Computed values

r2SCAN predicts that Sc₂(HPO₃)₃ (Pnma, no. 62) has a total spin moment of 0.00 μB per formula unit.

r2SCAN predicts that BaMn₃Co₈Sn₃As₂ (P4/mmm, no. 123) (remark: the magnetic order is undecided) has a total spin moment of 0.00 μB per formula unit.

r2SCAN+U gives SrCaNi(PO₄)₂ (P-1, no. 2) a total spin moment of 0.00 μB per formula unit.

r2SCAN gives CoRhPdZn (F-43m, no. 216) a total spin moment of 0.00 μB per formula unit.